{"formula": "copper scandium oxide CuSc₃O₅", "sg": "P2₁/m", "xc": "r²SCAN", "unit-cell volume (Z = 4) [Å³]": 449.3}
{"formula": "barium strontium telluride Ba₄SrTe₅", "sg": "I4/mmm", "xc": "r²SCAN", "unit-cell volume [Å³]": 857.2, "number of formula units Z": 2}
{"formula": "CsAgAu2S2", "sg": "Cmcm", "xc": "r2SCAN+rVV10", "unit-cell volume [Å³]": 691.2, "number of atoms in the cell": 24, "volume per atom [Å³]": 28.80}
{"formula": "cubic zirconium(IV) oxide", "sg": "Fm3̄m", "xc": "PBE", "unit-cell volume (Z = 4) [Å³]": 133.7}